Simulation summary

Ru4ThAs10P2 in No. 12, temperature: 300 by r²SCAN → r2SCAN BTE lattice thermal conductivity along c at room temperature 5.37 W/(m K)